DFT (r2SCAN) run on rhombohedral ScHf2Rh4Zn (R-3m, no. 166) finished: ħω_p = 4.20 eV, rms electron group velocity at E_F = 4.14 ×10⁵ m/s, resistivity–mean free path product (ρλ) = 12.8 ×10⁻¹⁶ Ω m², minimum plasma energy ħω_p = 4.18 eV, maximum plasma frequency = 4.21 eV, ρλ product along the best axis = 12.8 ×10⁻¹⁶ Ω m²
DFT (r2SCAN) run on orthorhombic Pd3SnO6 (Cmmm, no. 65) finished: ħω_p = 1.82 eV, rms electron group velocity at E_F = 2.02 ×10⁵ m/s, resistivity–mean free path product (ρλ) = 34.1 ×10⁻¹⁶ Ω m², minimum plasma energy ħω_p = 0.63 eV, maximum plasma frequency = 2.35 eV, ρλ product along the best axis = 21.5 ×10⁻¹⁶ Ω m²
DFT (r2SCAN) run on Hf6RuAs2 (P-62m) finished: ħω_p = 3.28 eV, rms electron group velocity at E_F = 3.33 ×10⁵ m/s, resistivity–mean free path product (ρλ) = 16.6 ×10⁻¹⁶ Ω m², minimum plasma energy ħω_p = 2.08 eV, maximum plasma frequency = 4.87 eV, ρλ product along the best axis = 8.24 ×10⁻¹⁶ Ω m²
DFT (r2SCAN) run on Y4PdS2 (Cmcm) finished: ħω_p = 2.50 eV, rms electron group velocity at E_F = 3.43 ×10⁵ m/s, resistivity–mean free path product (ρλ) = 28.7 ×10⁻¹⁶ Ω m², minimum plasma energy ħω_p = 1.52 eV, maximum plasma frequency = 3.45 eV, ρλ product along the best axis = 15.9 ×10⁻¹⁶ Ω m²